DFT results

## monoclinic InGaO3
PBEsol, with HSE06's band energies results
acoustic phonons' share of the electrons' resistance, to the nearest 5%: 0.00 %
momentum relaxation time of electrons: 42 fs
electron mobility from full matrix elements, along the best axis: 340 cm²/(V s)
size of the Seebeck coefficient with 10¹⁸ electrons per cm³, by that model: 270 μV/K
electrons' density-of-states mass on HSE06's bands: 0.26 mₑ
weighted electron mobility, the mobility times the density-of-states mass to the power 3/2: 36 cm²/(V s)